Simulation summary

We ran r²SCAN on Sc11Nb3O24 (P1) and found that its frequency of the most intense IR-active phonon is 351 cm^-1, its intensity of the strongest infrared line is 2757 km/mol, its total infrared absorption intensity is 49963 km/mol and its frequency of the highest polar LO mode is 810 cm^-1.

We ran HSE on Li3Mn2ScSe6 (C2/m) and found that its calculated E<sub>g</sub> (one spin channel) is 2.36 eV.

We ran r²SCAN on a H–Si defect pair (H<sub>i</sub>–Si<sub>Zn</sub>) in wurtzite zinc oxide and found that its pairing energy (Si<sub>Zn</sub><sup>2+</sup> + H<sub>i</sub><sup>+</sup> ⇌ (Si<sub>Zn</sub>-H<sub>i</sub>)<sup>3+</sup>, positive = bound) is -0.87 eV.

When In<sub>3</sub>Al<sub>2</sub>N<sub>2</sub>P<sub>3</sub> (R3m) ([1-100] axis strained by +2.4%, remaining dimensions unchanged) is calculated with GGA-PBEsol, the lowest q = 0 optical phonon frequency ν<sub>opt</sub> (minus sign if imaginary) is 41.26 cm^-1.